Task: estimate the r2SCAN+U result for rhombohedral MnTi3P6O24 (space group R3, #146).
Answer: Vzz(Mn) -0.73 ×10²¹ V/m², asymmetry parameter of the electric field gradient at Mn 0.83, Mn quadrupolar coupling constant CQ (absolute value) 5.81 MHz and highest pure quadrupole resonance frequency of manganese 1.58 MHz